DFT results

compound; symmetry; functional; electron density-of-states effective mass [m0]; effective density of states for electrons at room temperature [cm^-3]; energy offset of the next same-spin conduction band [eV]; exchange splitting between the conduction band minima of the two spin channels [eV]; effective mass of holes [m0]; valence band DOS mass [m0]
CrP2O8; C2/c, #15; r²SCAN; 2.7; 1.1e+20; 0.00; 1.86; 1.9; 4.1